Simulation summary

compound, space group, theory, remark, highest zone-centre vibration of the computed cell [cm⁻¹]
OsP2, "Immm, #71", PET-OMAD-S (machine-learned potential), doubtful, 389.9
AlPb, "P4/mmm, #123", DFT-PBEsol, -, 178.3
InSb-I, -, PET-MAD-S 1.6 (machine-learned potential), -, 175.2
Nb6InSn, "Pm-3, #200", PET-OMAD-S (machine-learned potential), -, 194.2